Simulation summary

Tl2CrF5 in P4/mmm by HSE06 -> maximum absolute local magnetic moment on Cr (atomic-sphere integration) 2.41 Bohr magnetons
Cu4In3 in I4/mmm by r²SCAN -> calculated density 8.657 g/cc, mean NN distance 2.627 angstrom, lattice parameter a 3.229 angstrom, cell parameter along the c axis 22.02 angstrom, mean Cu-site bond distance (CN = 10) 2.730 angstrom
MnFeAs in P-62m, (10-10) slab, 5.4 Å film by HISS (remark: doubtful: it includes the strain energy of another functional's geometry) -> surface energy per unit area 0.46 J m⁻²
R-3m HgIn(11-20) grown on Im-3m Mo(110) by r²SCAN+rVV10 -> W_sep 2.73 J m⁻², minimum distance across the interface d_min 2.86 angstrom, work function difference (HgIn minus Mo) -0.56 eV
LaNiGe3 in I4mm by HISS -> density of states within about 0.2 eV of the Fermi energy 0.180 states/eV per atom
CuScSnS4 in Imma, at 600 K by r²SCAN -> lattice thermal conductivity κL in the a direction 2.3 W/(m K), b-axis lattice thermal conductivity 2.3 W/(m K), κL along c 2.2 W/(m K)
NiCu6Au in P4/mmm by r²SCAN -> mean Bader basin volume V_Bader of Ni 11.6 Å^3, mean Bader basin volume V_Bader of Cu 11.2 Å^3, mean Bader basin volume V_Bader of Au 17.8 Å^3
HfTaMo14 in Cmmm by r²SCAN -> magnitude of CQ(Ta) 181 MHz, highest nuclear quadrupole resonance frequency of tantalum 38.8 MHz